First-principles data

| formula | space group | system | theory | remark | B–host binding energy for a single guest atom [eV] | relaxation volume Ω_rel of an interstitial boron atom [Å^3] |
|---|---|---|---|---|---|---|
| Ca₂GdO₃ | No. 164 | boron interstitial | r²SCAN | with one O atom pushed out of its site | -2.23 | 22.7 |